| crystal | symmetry | theory | result |
|---|---|---|---|
| Hf3B2 | P4/mbm | DFT-r2SCAN | unit cell volume (10 atoms) 145.5 Å³; volume per atom 14.55 Å³ |
| trigonal ordered Ta1.5Nb0.5VN3 | P321, #150 | PET-OMAD-S (machine-learned potential) | unit cell volume 126.8 Å³; number of atoms in the cell 12 |
| BaCaAuAg | F-43m | HISS | unit cell volume 483.0 Å³; number of formula units Z 4 |
| LaTlSeTe | P-6m2 | B3LYP | unit cell volume 300.0 Å³; number of atoms in the cell 8 |
| monoclinic ordered Ac2Se1.5S0.5Te | Cm, #8 | DFT-r2SCAN | unit cell volume 710.2 Å³; number of atoms in the cell 20 |
| monoclinic HgSb2Se2Cl2 | C2/m, #12 | PET-OMAD-S+D3(BJ) (machine-learned potential) | unit cell volume 353.6 Å³; number of atoms in the cell 14 |
| Ag2ZnSiS4 | Pc | r2SCAN+rVV10 | unit cell volume 328.6 Å³; number of atoms in the cell 16; volume per atom 20.54 Å³ |
| cubic Rh4Ni3PtGe4 | P-43m, #215 | DFT-HSE06 | unit cell volume 175.3 Å³; number of formula units Z 1 |
| orthorhombic BiCuHfS4 | Imma, #74 | PET-OMAD-S (machine-learned potential) | unit cell volume (Z = 4) 597.4 Å³ |
| InGaSeTe | R3m | PBE+D3(BJ) | unit cell volume (hexagonal axes, 12 atoms) 354.6 Å³ |
| tetragonal Ti3In | I4/mmm, #139 | DFT-r2SCAN | unit cell volume (Z = 2) 144.0 Å³ |
| cubic Pb2MnWO6 | Fm-3m, #225 | DFT-r2SCAN | unit cell volume 530.2 Å³; number of formula units Z 4; volume per atom 13.26 Å³ |
| rhombohedral TaRh3 | R-3m, #166 | DFT-HSE06 | unit cell volume (hexagonal axes) 170.9 Å³; number of atoms in the cell 12 |
| trigonal Sc2Zr4O8Se2S | P-3m1, #164 | r2SCAN+rVV10 | unit cell volume (Z = 1) 240.0 Å³ |
| tetragonal Cu2CdSnBi2 | P-4m2, #115 | MACE-MPA-0 (machine-learned potential) | unit cell volume (6 atoms) 145.4 Å³ |
| hexagonal NaFeO2 | P6_3mc, #186 | r2SCAN+U | unit cell volume 170.7 Å³; number of formula units Z 4 |